| formula | space group | case | theory | remark | result |
|---|---|---|---|---|---|
| rutile SnO2 | P42/mnm | Ga on Sn's site next to interstitial H | HSE06 | - | net spin moment (charge +1) 1 μB; net spin moment (charge 0) 0 μB |
| GeSnS3Te | P3m1, no. 156 | - | r2SCAN+rVV10 | - | density of states within about 0.2 eV of the Fermi level 0.270 states/eV per atom |
| CoGeS | P2_1/c, no. 14 | - | r2SCAN + spin-orbit coupling | The undoped crystal's own electrons and holes change the coefficient by 10 μV/K or more up to 10¹⁸ per cm³ at 300 K, up to 10²⁰ at 600 K and up to 10²⁰ at 900 K, and the second set's often at heavier doping and lower temperature too. Those values hang on the gap, and on giving electrons and holes the same relaxation time. r2SCAN usually makes a gap too narrow. HSE06 gives these bands a gap of 0.39 eV | undoped Seebeck coefficient with scattering by density of states (300 K) 375 μV/K; undoped Seebeck coefficient with scattering by density of states (600 K) 214 μV/K; undoped Seebeck coefficient with scattering by density of states (900 K) 147 μV/K |
| NdBi2O4I | P4/mmm, no. 123 | Sn-on-Bi substitution (Sn_Bi) | r2SCAN with HSE06 band edges | - | emission width at 300 K (hole capture at charge -1) 0.49 eV |
| FrAmF6 | R-3 | - | r2SCAN | - | sizes of spin moments (with spin-orbit coupling, Am) 3.61 μB; net spin moment (with spin-orbit coupling) 3.86 μB per formula unit |
| Ni-Ru-Pt compound Ni4RuPt3 | C2/m, no. 12 | - | r2SCAN | - | log moment slope with log volume 2.01; hydrostatic bulk modulus 223 GPa |
| cesium lithium scandium iodide (Cs2LiScI6) | P-3m1, no. 164 | hole transport | HSE06 + spin-orbit coupling | - | Seebeck coefficient at 900 K (doping 1e+18 per cm³) 756 μV/K; Seebeck coefficient at 900 K (doping 1e+19 per cm³) 558 μV/K; Seebeck coefficient at 900 K (doping 1e+20 per cm³) 361 μV/K; Seebeck coefficient at 900 K (doping 1e+21 per cm³) 176 μV/K |
| La2Ni4AlSi3 | P-4m2 | - | r2SCAN | - | density 6.33 g/cm³; energy above competing phases 15 meV/atom; cohesive energy 5.14 eV/atom; states at Fermi level 0.68 per eV per atom |
| BaSb(PO4)2 | P-3, no. 147 | - | r2SCAN | - | Neel temperature 4.1 K; mean field temperature 5.0 K; Curie Weiss temperature -0.65 K; magnon bandwidth 3.1 meV |
| Hf2Si(001)/AlP(110) | - | - | r2SCAN+rVV10 | - | shortest distance across 2.52 Å; interface dipole -0.52 eV |
| MnTa2F12 | R-3 | - | r2SCAN+U+rVV10 | - | barrier to sliding 1.45 meV/Å²; barrier to sliding, at the harder gap if there are two 1.45 meV/Å² |
| CoRu3Ga4 | P4/mmm | - | r2SCAN | - | magnetic moment 0.00 μB per atom |
| Ni-Pt compound Ni2Pt | C2/m, no. 12 | - | r2SCAN | - | nearest neighbours (Ni–Ni) 2.43 Å; nearest neighbours (Ni–Pt) 2.55 Å |
| copper chromium disulfide | R3m, no. 160 | - | r2SCAN | - | electron effective mass 2.40 electron masses |
| bismuth scandium oxide | C2/c, no. 15 | Sn-on-Bi substitution (Sn_Bi) | r2SCAN with HSE06 band edges | - | transition level above valence band (+1/-1) 2.35 eV; transition level below conduction band (+1/-1) 1.54 eV |
| magnesium ruthenium phosphide (MgRu2P) | Cmcm, no. 63 | - | r2SCAN | - | formation energy -0.51 eV per atom |